First-principles data

With r2SCAN, we obtain for Mo2O (C2/m) a magnetic moment per formula unit of 0.00 μB.

With r2SCAN, we obtain for AlNiSc (P6̄2m) a magnetic moment of 0.00 μB/formula unit.

Calculations on K₃O₆RbTe₂ (P3) with r2SCAN+rVV10 yield a net magnetic moment of 0.00 μB/formula unit.

With HISS, we obtain for EuSeSnTe (R3̄m) (remark: another spin order may be lower) a total spin moment of 7.0 μB/formula unit.

Calculations on Cl₂Ge₂O₃ (R3̄) with r2SCAN+D4 yield a net magnetic moment of 0.00 μB per formula unit.

Calculations on At₂Gd₂Si (P3̄m1) with r2SCAN+rVV10 yield a net magnetic moment of 0.00 μB per formula unit.

With r2SCAN, we obtain for Br₄In₂Mg (Fd3̄m) a magnetic moment of 0.00 μB/formula unit.

Calculations on CoFe₂Ni₃Pt₂ (C2/m) with RPBE (remark: another spin order may be lower) yield a total spin moment per formula unit of 10.14 μB.

With PBE, we obtain for Rh₅Sm (F4̄3m) (remark: 4f moments left out) a total spin moment of 0.00 μB/formula unit.

Calculations on TiCrI6 (R3) with PBE+D3(BJ) (remark: another spin order may be lower) yield a total spin moment of 4.0 μB per formula unit.

With r2SCAN+U, we obtain for In₂Ni₇O₂₆Si₈ (P1) (remark: the magnetic order is undecided) a magnetic moment of 2.00 μB per formula unit.

Calculations on CoHg₂MgO₄ (Cm) with optB88-vdW yield a total magnetic moment per formula unit of 0.00 μB.

With rev-vdW-DF2, we obtain for FrO₃Sb (R3̄) a net moment of 0.00 μB/formula unit.

With r2SCAN+rVV10, we obtain for InNb₂S₄ (R3̄m) a magnetic moment per formula unit of 0.00 μB.

Calculations on Ge₂O₆Ti (P3̄1m) with r2SCAN+rVV10 yield a net moment of 0.00 μB/formula unit.

With r2SCAN, we obtain for Gd₂MoO₆ (I4̄2m) (remark: other calculations of this phase find no net moment) a net magnetic moment of 14.00 μB/formula unit.

Calculations on Al₂BeSe₄ (Fd3̄m) with PBEsol yield a net moment of 0.00 μB/formula unit.

With r2SCAN, we obtain for MnFeS3 (P21/m) (remark: other calculations of this phase find no net moment) a magnetic moment per formula unit of 7.02 μB.

With r2SCAN, we obtain for B₂CrO₆Y (R3̄) (remark: the magnetic order is undecided) a magnetic moment of 0.00 μB per formula unit.

With r2SCAN+rVV10, we obtain for BiGeTe₃ (P3̄1m) a net magnetic moment of 0.00 μB per formula unit.

Calculations on AsPRuSi (Pmc2₁) with r2SCAN yield a total spin moment of 0.00 μB/formula unit.

With r2SCAN+rVV10, we obtain for Gd3As2Te (P-3m1) (remark: the magnetic order is undecided) a total magnetic moment of 0.00 μB per formula unit.

With r2SCAN+rVV10, we obtain for BiFS (P2₁/m) a magnetic moment of 0.00 μB/formula unit.

Calculations on Au₂Lu₂Sc (P3̄m1) with r2SCAN yield a net magnetic moment of 0.00 μB per formula unit.